Simulation summary

Ba2CrNbS4O2 in I4/mmm, #139 by r2SCAN (remark: not the ground state; doubtful: the cell and its end members may not have kept one structure) → energy of mixing from Ba2CrNbO6 and Ba2CrNbS6 in the Fm-3m structure 49.73 meV/atom